DFT results

| formula | space group | functional | heat of formation [eV per atom] |
|---|---|---|---|
| LaSnTaO₆ | Pna2₁, #33 | r2SCAN+rVV10 | -3.0 |